DFT results

With DFT-HSE06, we obtain for HgP2 [P-3m1, trigonal] a computed energy gap of 0.17 eV.
With PBEsol+DMFT, we obtain for NbGeAs [P4/nmm] a computed energy gap of 0.00 eV.
With rev-vdW-DF2, we obtain for Ca3Ag2Ga [P4/mmm, tetragonal] (biaxial ε_∥ = -1%, (100) plane) a computed energy gap of 0.00 eV.
With r²SCAN+rVV10, we obtain for Y2Tc3Si [P63/mmc, hexagonal] a computed energy gap of 0.00 eV.
Calculations on Li4FeSbO6 [C2] with DFT-HSE06 yield a computed energy gap of 3.82 eV.
Calculations on V4GeSiN2 [P-6m2] with DFT-r2SCAN yield a computed energy gap of 0.00 eV.
With DFT-r2SCAN, we obtain for Sc3AlTiGe3O14 [R-3m, rhombohedral] (nonmagnetic calculation) a computed energy gap of 2.09 eV.
With DFT-HSE06, we obtain for Rb2NaIrBr6 [P-3m1, trigonal] a computed energy gap of 3.05 eV.
Calculations on the (10-10) facet of Mg3VRh4 [R-3m, rhombohedral] (t_film = 6.2 Å) with HISS yield a computed energy gap of 0.00 eV.
With DFT-r2SCAN, we obtain for La2CuSn4 [Amm2, orthorhombic] a computed energy gap of 0.00 eV.
Calculations on (VO)2F4·3H2O [C2/c] with r²SCAN+U+rVV10 yield a computed energy gap of 2.75 eV.
With LAK, we obtain for Li2MoO3(TeO3) [P21/c, monoclinic] (geometry optimized with r2SCAN) a computed energy gap of 3.37 eV.
Calculations on YPt5As [P4/mmm, tetragonal] with DFT-HSE06 yield a computed energy gap of 0.00 eV.
With DFT-r2SCAN, we obtain for Ti4FeRu [Amm2, orthorhombic] a computed energy gap of 0.00 eV.
With DFT-HSE06, we obtain for KAlOS [Cmce, orthorhombic] a computed energy gap of 4.46 eV.
Calculations on Ag2PdF7 [C2/c, monoclinic] with DFT-HSE06 yield a computed energy gap of 1.21 eV.
Calculations on Sc3AgC [Imma, orthorhombic] with DFT-r2SCAN yield a computed energy gap of 0.00 eV.
With GW (G0W0 from PBEsol), we obtain for a (110) film of MgF2 (about 10 Å thick, with H for the outermost F) (remark: doubtful) a computed energy gap of 7.63 eV.
Calculations on PbBi2MgO8 [P-421m, tetragonal] with DFT-HSE06 yield a computed energy gap of 0.68 eV.
With DFT-HSE06, we obtain for NiAs-type MgTe (uniaxially strained by +1% along [11-20]) a computed energy gap of 1.44 eV. As measured, unstrained MgTe (phase not stated) has a band gap of 3.49 eV.
Calculations on PbRuTeO6 [P312, trigonal] (at 5 GPa) with DFT-HSE06 yield a computed energy gap of 1.71 eV.
Calculations on Tl2LaSbS4 [C2, monoclinic] with DD-RSH-CAM with spin-orbit coupling yield a computed energy gap of 1.55 eV.
With DFT-r2SCAN, we obtain for the (11-20) facet of Sn3P4 [R-3m, rhombohedral] (t_film = 8.2 Å) (remark: doubtful: the gap is so narrow that the bands may be crossed or inverted) a computed energy gap of 0.03 eV.
Calculations on Nd5Bi3 [P63/mcm, hexagonal] with r²SCAN+rVV10 (remark: 4f levels left out) yield a computed energy gap of 0.00 eV.
Calculations on LiAl(CN2)2 [Pbcn] with B3LYP yield a computed energy gap of 5.30 eV.
Calculations on TlBaSeBr [R-3m] with DFT-HSE06 yield a computed energy gap of 2.53 eV.
With DFT-HSE06, we obtain for TbH3 [C2/m, monoclinic] (remark: 4f levels left out) a computed energy gap of 1.91 eV.
With HSE12s, we obtain for ScPt2Zn2Ga2 [R-3m, rhombohedral] a computed energy gap of 0.00 eV.
With DFT-r2SCAN, we obtain for BaSnS3 [R-3c, rhombohedral] a computed energy gap of 0.43 eV.
Calculations on Y3InAs2Te2 [R3m] with DFT-r2SCAN yield a computed energy gap of 0.00 eV.
With DFT-HSE06, we obtain for Ca5PdAg4 [P4/mmm] (-0.5% uniaxial strain along [100]) a computed energy gap of 0.00 eV.
Calculations on Pt3STe3Se2 [R3, rhombohedral] with DFT (LDA) yield a computed energy gap of 0.00 eV.